Simulation summary

Formula; Space group; Functional; Result
Mg₄AlGa₃Te₄Se₆; Cm, #8; rev-vdW-DF2; "volume of the unit cell 932.9 Å³; number of atoms in the cell 36"
Sc₂AlN₃; Pmmn, #59; DFT-r2SCAN; volume of the unit cell (Z = 2) 125.2 Å³